Computed values

compound; symmetry; theory; remark; result
MgYPdCu; F4̄3m; DFT (PBEsol); -; "unit cell volume 290.9 Å³; number of atoms in the cell 16; volume per atom 18.18 Å³"
hexagonal Mg2Ni; P6222; EAM (force field); doubtful: it relaxed to a cell whose proportions differ from the given one's by over 8%; unit cell volume (Z = 6) 345.6 Å³
SrAu₂In₂; P4/nmm; DFT (r2SCAN); -; unit cell volume (10 atoms) 250.2 Å³
BaSrPt₂Ge₆; Amm2; DFT (r2SCAN); -; "unit cell volume 423.1 Å³; number of formula units Z 2"
Fe₃Ni₂In₈; I4̄2m; DFT (PBE); -; "unit cell volume (52 atoms) 990.6 Å³; volume per atom 19.05 Å³"
Mg₃Zr₂TiN₆; C2/m; DFT (PBEsol); -; unit cell volume (24 atoms) 259.0 Å³
hafnium dioxide (HfO₂); I4₁/amd; DFT (r2SCAN); -; "unit cell volume 357.2 Å³; number of formula units Z 4"
NiSn2O5; P63/mmc; r2SCAN+U+rVV10; -; unit cell volume (16 atoms) 191.7 Å³